Simulation summary

Q: What does r²SCAN give for Sr2CrV2O9 in Cc, #9 (remark: another spin order may be lower)?
A: The magnetic moment is 2.00 μB/formula unit.

Task: estimate the r²SCAN result for TaW2ReB4 in Pmm2, #25.
Answer: magnetic moment 0.00 μB/formula unit

Q: What does GGA-PBEsol give for NaCrF6 in Fm-3m, #225 (remark: another spin order may be lower)?
A: The magnetic moment is 1.00 μB/formula unit.

Q: What does r²SCAN give for CsLiY2O4 in P63/mmc?
A: The magnetic moment is 0.00 μB/formula unit.

Task: estimate the HSE result for Fe2CrCSn in P4/mmm (remark: another spin order may be lower).
Answer: magnetic moment 9.49 μB/formula unit

Q: What does GGA-PBEsol give for ScCo3Al4 in Im-3m, #229 (remark: another spin order may be lower)?
A: The magnetic moment is 0.59 μB/formula unit.

Task: estimate the r²SCAN+U result for SnMoF6 in P-1, #2.
Answer: magnetic moment 0.00 μB/formula unit

Task: estimate the r²SCAN result for Ti10Mo6N15 in P4/mmm, #123.
Answer: magnetic moment 0.00 μB/formula unit

Task: estimate the LDA (VWN) result for Sr2FeMoSe6 in Fm-3m (remark: another spin order may be lower).
Answer: magnetic moment 4.08 μB/formula unit

Q: What does HSE give for C15 LaFe2?
A: The magnetic moment is 5.10 μB/formula unit.

Q: What does r²SCAN give for CaFe6Ge6 in Immm?
A: The magnetic moment is 0.00 μB/formula unit.

Task: estimate the r²SCAN+U result for Li3Fe3SbO8 in C2/m, #12.
Answer: magnetic moment 0.00 μB/formula unit